First-principles data

When Ga$_2$ZnCu$_5$ in I4/mmm is calculated with r2SCAN meta-GGA, the ⟨V$_{Bader}$⟩(Cu) is 12.2 Å3, the ⟨V$_{Bader}$⟩(Zn) is 12.0 Å3 and the ⟨V$_{Bader}$⟩(Ga) is 13.2 Å3.
When WSeS in Pnnm is calculated with r2SCAN+rVV10, the crystallographic density D$_x$ is 8.40 g/cc, the signed distance to the hull of all other phases (positive above) is -1 meV/atom and the cohesive energy is 5.49 eV per atom.